First-principles data

formula; space group; method; remark; result
scandium tantalate; Cmc2₁, no. 36; SevenNet-l3i5 (machine-learned potential); -; "unit-cell volume 314.4 Å³; number of atoms in the cell 24"
PbCaO₂; Pmma, no. 51; SevenNet-l3i5 (machine-learned potential); -; "unit cell volume (8 atoms) 133.2 Å³; volume per atom 16.65 Å³"
CaPtCu₄; Cmmm, no. 65; r²SCAN; -; "unit cell volume 182.9 Å³; number of formula units Z 2"
Nb2WAl; P4/mmm; HSE06; -; unit cell volume (Z = 1) 67.00 Å³
delafossite silver aluminate; R-3m, no. 166; r²SCAN; -; "unit-cell volume (hexagonal axes) 132.1 Å³; number of formula units Z 3"
ordered GeSe₀.₈Te₀.₂; I4/mmm, no. 139; HSE06; -; "unit-cell volume 462.8 Å³; number of atoms in the cell 20; volume per atom 23.14 Å³"
MgYCu₂Si₂; P-3m1, no. 164; LDA; -; "unit cell volume (6 atoms) 93.51 Å³; volume per atom 15.58 Å³"
InGaAs₂; P1, no. 1; PET-OMAD-S (machine-learned potential); -; "unit-cell volume 304.5 Å³; number of formula units Z 3"
luzonite-type InGa3P4; P-43m; PET-MAD-S 1.6+D3(BJ) (machine-learned potential); -; "cell volume V 169.8 Å³; number of atoms in the cell 8"
Ag2InGaSeTe3; P1; HSEsol; -; "conventional cell volume 238.0 Å³; number of formula units Z 1"
Y₂SiGe; Amm2, no. 38; GAM; -; "unit-cell volume 172.0 Å³; number of formula units Z 2"
tetragonal barium titanate; P4mm, no. 99; PBEsol; -; "cell volume 63.27 Å³; number of atoms in the cell 5"
α-lithium amide; I-4, no. 82; r2SCAN+rVV10; -; "cell volume (Z = 8) 245.4 Å³; volume per atom 7.670 Å³"
CaSrZr₂O₆; Cmmm, no. 65; rigid-ion Morse (force field); -; "unit cell volume 274.8 Å³; number of formula units Z 2"
UAsTe; P4/nmm, no. 129; r2SCAN+rVV10; -; cell volume V (6 atoms) 154.7 Å³
Cu₂PdH₂; I4/mmm, no. 139; SevenNet-0 (machine-learned potential); -; cell volume (Z = 2) 92.82 Å³
platinum; Fm-3m, no. 225; r2SCAN+SOC; -; "unit cell volume 61.25 Å³; number of atoms in the cell 4; volume per atom 15.31 Å³"
β-mercury sulfide; -; r²SCAN; -; "volume of the conventional unit cell 209.4 Å³; number of formula units Z 4; volume per atom 26.18 Å³"
CsCaSmCl6; P-31c; r2SCAN+rVV10; -; conventional cell volume (Z = 2) 640.3 Å³
silver orthovanadate; P-43m, no. 215; PBEsol; -; "cell volume V 118.0 Å³; number of atoms in the cell 8"
HfAgZn₂; F-43m, no. 216; HSE12; -; "unit cell volume (Z = 4) 270.6 Å³; volume per atom 16.91 Å³"
Mg2SnTiO6; P4/mmm; rigid-ion Morse (force field); -; "unit cell volume (10 atoms) 119.4 Å³; volume per atom 11.94 Å³"
TiCu2F8; P-3m1; r²SCAN; -; "cell volume (Z = 1) 130.5 Å³; volume per atom 11.86 Å³"
Fe₂Ni₅Si; P4/mmm, no. 123; r²SCAN; -; unit-cell volume (Z = 1) 86.72 Å³
potassium hexaboride; Pm-3m, no. 221; optB88-vdW; -; "unit-cell volume 74.69 Å³; number of formula units Z 1"
CsCl-type CaPd; Pm-3m, no. 221; PBE; -; volume of the conventional unit cell (Z = 1) 44.26 Å³
Ba₃Bi₂C₇; I4/mmm, no. 139; r²SCAN; -; "unit cell volume 477.0 Å³; number of formula units Z 2"
La₂STeH₂; P-3m1, no. 164; LDA; -; "unit cell volume 115.6 Å³; number of atoms in the cell 6"
SnGeSi₆; R3m, no. 160; PBEsol; -; "cell volume V (hexagonal axes) 525.3 Å³; number of formula units Z 3"
RuCo₂; P-3m1, no. 164; SevenNet-l3i5 (machine-learned potential); not the ground state; unit cell volume (3 atoms) 36.19 Å³
ZrN; P63/mmc; rev-vdW-DF2; -; cell volume (4 atoms) 48.53 Å³
zinc-blende magnesium selenide; F-43m, no. 216; PET-OMAD-S (machine-learned potential); -; cell volume V (8 atoms) 209.2 Å³